First-principles data

TiPdP (space group P-62m) by r2SCAN → mean Bader basin volume (Ti) 10.2 Å³, mean Bader basin volume (Pd) 16.3 Å³, mean Bader basin volume (P) 16.7 Å³
NaFrS (space group P4/nmm) by r²SCAN+rVV10 → mean Bader basin volume (Fr) 42.1 Å³, mean Bader basin volume (Na) 9.6 Å³, mean Bader basin volume (S) 40.2 Å³
strontium hexafluoroarsenate (space group Pm-3m) by r2SCAN → mean Bader basin volume (Sr) 21.0 Å³, mean Bader basin volume (As) 5.0 Å³, mean Bader basin volume (F) 15.1 Å³
AuCoPa (space group Cmcm) by r2SCAN → mean Bader basin volume (Pa) 19.7 Å³, mean Bader basin volume (Co) 13.8 Å³, mean Bader basin volume (Au) 20.9 Å³